At the r2SCAN level, Ni$_{15}$Co$_{2}$Sc$_{2}$ (R$\bar{3}$m) shows an rms Fermi velocity of 2.33 10⁵ m/s, a Drude plasma frequency for E ∥ a of 3.29 eV, a plasma energy along the b direction of 3.29 eV and an ω$_{p}$,c of 3.41 eV.